First-principles data

Formula	Space group	System	Theory	n-type Seebeck coefficient S (CRTA, n = 10²¹ cm⁻³, T = 600 K) [uV/K]	Electron conductivity effective mass at n = 10²¹ cm⁻³ and 600 K [m_e]	Electron complexity factor at 600 K and n = 10²¹ cm⁻³	Power factor S²σ at optimal electron doping at 600 K for a relaxation time of 10 fs [μW/(cm K²)]	n-type PF_max (best axis, 600 K, τ = 10 fs) [μW/(cm K²)]	Thermoelectric power factor (PF) anisotropy ratio, best/worst axis, with electron doping optimized for the best axis (T = 600 K)
Co₃Ge₅Hf₅Li₃Ni₂	C2	temperature: 600, bands: hse06, doping: 21	Boltzmann transport at a constant relaxation time (r²SCAN's bands fitted to HSE06's, with spin-orbit coupling)	-127	1.48	2.1	30.8	48.6	2.3